HSE06 gives CaPd6Cu6 [C2/m, no. 12] a DOS within ~0.4 eV of E_F of 0.209 states/eV per atom. PBEsol predicts that NiCu3 [Pm-3m] (on the lattice of NiPt3) has a wavenumber of the lowest-lying optical phonon at the Brillouin zone centre (negative if imaginary) of 104.4 cm⁻¹.